Computed values

compound  functional  remark  phonon entropy Sph (T = 300 K) [k_B per atom]  zero-point energy [meV/atom]
glassy Hf0.54La0.24Al0.11Ti0.11O1.82  r2SCAN+rVV10  a learned potential made the glass  2.51  66.4
glassy B0.58Ge0.18Si0.18Zn0.06O1.65  r2SCAN+rVV10  a learned potential made the glass; the cells have voids  1.85  112
amorphous Ta78Y22 oxide  r2SCAN+rVV10  a learned potential made the glass  2.44  70.2
glassy Hf0.4La0.25Ta0.23Sr0.12O1.87  r2SCAN+rVV10  a learned potential made the glass  2.71  62.8